Simulation summary

- tetragonal ordered AlAs0.5Sb0.5 (P-4m2, no. 115), uniaxial strain ∥ [110]: -1.5%, transverse dimensions constant: DFT-r2SCAN theoretical smallest direct gap 1.021 eV
- monoclinic CaBi2O4 (C2/m, no. 12), Bi-on-Ca antisite defect (BiCa): r2SCAN with HSE06 band edges (remark: further charges may be stable) zero phonon line (electron capture at charge +3) 1.68 eV, relaxation energy (electron capture at charge +3) 1.06 eV, mean phonon energy (electron capture at charge +3) 62 meV, lower bound on the Huang Rhys factor (electron capture at charge +3) 17.0, classical barrier to nonradiative capture (electron capture at charge +3) 0.09 eV
- tetragonal RuO2 (P4_2/mnm, no. 136), dilute Se solute: DFT-r2SCAN (remark: it replaces Ru) heat of solution at saturation 1.36 eV, change of volume 0.6 Å³ per solute atom
- trigonal Sn3C3Si2 (P3m1, no. 156): DFT-PBEsol lowest optical phonon at the zone centre (negative if imaginary) 41.02 cm⁻¹
- monoclinic ZrSn2S2Se4 (C2/m, no. 12), under an applied pressure of 0.5 GPa: rVV10 lowest optical phonon at the zone centre (negative if imaginary) 22.15 cm⁻¹
- Al(001)/SrF2(111) stack: r2SCAN+rVV10 (remark: this method failed a lab check: a work of adhesion's change between two substrates) work of separation 0.40 J/m², work of adhesion (at most twice the metal's surface energy) 0.40 J/m², contact angle 132 degrees
- monoclinic HfO2, Sc–Sr complex (ScHf–SrHf): DFT-HSE06 (remark: the host may rearrange around Sc_Hf–Sr_Hf(-1); the host may rearrange around Sr_Hf(0)) binding energy (positive if they attract) (Sc_Hf(-1) + Sr_Hf(0) → Sc_Hf–Sr_Hf(-1)) 0.63 eV
- rhombohedral MgIn (R-3m, no. 166): DFT-r2SCAN field gradient Vzz (Mg) -0.39 ×10²¹ V/m², field gradient's asymmetry (Mg) 0.05, quadrupole coupling size (Mg) 1.86 MHz, highest NQR line (Mg) 0.559 MHz, field gradient Vzz (In) -14.3 ×10²¹ V/m², field gradient's asymmetry (In) 0.01
- P42/mnm GeO2(100) on P4/nmm PbBrF(001): r2SCAN+rVV10 with HSE06 band edges valence offset (film less substrate) -1.68 eV, conduction offset (film less substrate) -1.20 eV
- SbPCl4F6 (P4/n): r2SCAN+rVV10 nearest neighbours (Sb–F) 1.88 Å, nearest neighbours (P–Cl) 1.95 Å
- monoclinic La8NiAl2 (C2/m, no. 12): DFT-r2SCAN field gradient Vzz (Ni) 8.82 ×10²¹ V/m², field gradient's asymmetry (Ni) 0.31, quadrupole coupling size (Ni) 34.5 MHz, highest NQR line (Ni) 17.5 MHz, field gradient Vzz (Al) -1.26 ×10²¹ V/m², field gradient's asymmetry (Al) 0.74
- monoclinic SmEr3S6(10-1) surface (P2_1/m, no. 11): DFT-r2SCAN surface energy 0.80 J/m2